Simulation summary

## Sr3Y4O9 (R32, #155)
DFT (r2SCAN) results
magnetic moment: 0.00 μB per formula unit

## LuCo4As2 (Pmn2_1, #31)
DFT (PBE) results
magnetic moment: 0.00 μB/formula unit

## Ge4SiTe5 (R3m, #160)
r2SCAN+rVV10 results
magnetic moment: 0.00 μB per formula unit

## LaSiP3 (P21)
DFT (r2SCAN) results
total magnetic moment: 0.00 μB/formula unit

## Hg2Ge2AsP3 (C2, #5)
r2SCANh results
total spin moment per formula unit: 0.00 μB

## NaGaP (C2/m)
r2SCAN+rVV10 results
net moment per formula unit: 0.00 μB

## Mn4SiTe2 (I4/mmm, #139)
r2SCAN+rVV10 results
magnetic moment per formula unit: 0.00 μB

## Tl3Ba2NpTe6 (C2/m, #12)
r2SCAN+rVV10 results
magnetic moment: 0.00 μB/formula unit